Simulation summary

TiNb2Sb (P42/mmc) / r2SCAN+rVV10 / volume of the unit cell 144.1 Å³ / number of atoms in the cell 8
CuScCl2Br2 (Cm) / DFT (LDA) / volume of the unit cell 277.7 Å³ / number of atoms in the cell 12 / volume per atom 23.14 Å³
WSiC2 (P63mc) / PET-MAD-S 1.6 (machine-learned potential) / volume of the unit cell 91.16 Å³ / number of atoms in the cell 8
Ta3SbO10 (Pmm2) / PET-MAD-S 1.6 (machine-learned potential) / volume of the unit cell 192.6 Å³ / number of atoms in the cell 14
HfCuP (P-6m2) / MACE-MPA-0 (machine-learned potential) / volume of the unit cell (Z = 1) 44.58 Å³
TiCuAl4 (P4/nmm) / DFT (r2SCAN) / volume of the unit cell (12 atoms) 176.5 Å³ / volume per atom 14.71 Å³
cadmium sulphide (CdS) (P63mc) / MACE-MPA-0 (machine-learned potential) / volume of the unit cell 420.9 Å³ / number of atoms in the cell 16
ZnAl3 (I4/mmm) / DFT (PBEsol) / volume of the unit cell (8 atoms) 126.4 Å³ / volume per atom 15.80 Å³
aluminum oxide (Al2O3) (R3m) / PBE+D3(BJ) / volume of the unit cell (hexagonal axes) 136.9 Å³ / number of atoms in the cell 15
AlIn2GaP3Sb (Pm) / vdW-DF3-opt1 / volume of the unit cell 199.7 Å³ / number of formula units Z 1 / volume per atom 24.97 Å³
RbKCu2O2 (Amm2) / MACE-MPA-0 (machine-learned potential) / volume of the unit cell (12 atoms) 280.1 Å³ / volume per atom 23.34 Å³
HfBi2Sb (Cmc21) / DFT (PBEsol) / volume of the unit cell (16 atoms) 414.7 Å³
InAl3N3As (Pm) / rMS-RPBEl / volume of the unit cell 115.0 Å³ / number of formula units Z 1
wurtzite aluminum arsenide (P63mc) / DFT (r2SCAN) / volume of the unit cell 91.48 Å³ / number of atoms in the cell 4
cobalt thiogallate (CoGa2S4) (I-4) / r2SCAN+rVV10 / volume of the unit cell (14 atoms) 284.1 Å³
CsKS (R-3m) / DFT (PBEsol) / volume of the unit cell (hexagonal axes, 18 atoms) 685.4 Å³
β-NiZn (Pm-3m) / DFT (PBE) / volume of the unit cell (Z = 1) 24.25 Å³
Rb2LaBiTe4 (P2/m) / r2SCAN+SOC / volume of the unit cell 324.2 Å³ / number of atoms in the cell 8
monoclinic Nb6C5 (C2/m) / SevenNet-0 (machine-learned potential) / volume of the unit cell 272.7 Å³ / number of atoms in the cell 22
FeBe (P4/mmm) / DFT (r2SCAN) / volume of the unit cell 19.16 Å³ / number of atoms in the cell 2
Eu2AuIn3 (Cmcm) / PBE+U / volume of the unit cell (Z = 8) 1360 Å³
Pd2InTe (P-6m2) / BLYP / volume of the unit cell (4 atoms) 92.51 Å³
Na2CaMnCl6 (R3) / r2SCAN+U+rVV10 / volume of the unit cell (hexagonal axes, 30 atoms) 723.3 Å³ / volume per atom 24.11 Å³
Ba4Sr3Co2O10 (Immm) / DFT (r2SCAN) / volume of the unit cell (Z = 2) 634.2 Å³
RuMg (P-6m2) / DFT (LDA) / volume of the unit cell 29.04 Å³ / number of atoms in the cell 2
HfTiAg2 (Cmm2) / DFT (PBEsol) / volume of the unit cell 141.0 Å³ / number of formula units Z 2 / volume per atom 17.63 Å³
ZrAgZn (P-6m2) / DFT (PBEsol) / volume of the unit cell 51.54 Å³ / number of formula units Z 1
cobalt fluoride (CoF2) (Pa-3) / DFT (r2SCAN) / volume of the unit cell (12 atoms) 127.2 Å³
Ba2Ni3As4 (Fmmm) / DFT (r2SCAN) / volume of the unit cell (36 atoms) 821.5 Å³
rock salt plutonium monoantimonide / DFT (PBEsol) / volume of the unit cell (Z = 4) 230.9 Å³ / volume per atom 28.86 Å³
Zr2NiS4 (Cm) / TPSSh / volume of the unit cell (Z = 2) 269.1 Å³
Mg2Hg2Se3S (Pm) / DFT (PBEsol) / volume of the unit cell 212.7 Å³ / number of formula units Z 1